Simulation summary

When a V_O center in monoclinic BaHf2O5 [No. 12] (Wyckoff position 4i (0.3, 0, 0.62), at the chemical potential limit that most favours the defect) is calculated with r2SCAN with HSE06 band edges (remark: further charges may be stable), the defect formation energy at the valence band maximum (q = +2) is -6.58 eV, the defect formation energy at the valence band maximum (q = +1) is -3.12 eV and the defect formation energy at the valence band maximum (q = 0) is 1.25 eV. When a Ho_Ca center in orthorhombic CaPdP2O7 [No. 74] (optimal growth conditions for forming the defect) is calculated with r2SCAN with HSE06 band edges, the defect formation energy at the valence band maximum (q = +1) is 0.17 eV and the defect formation energy at the valence band maximum (q = 0) is 2.25 eV.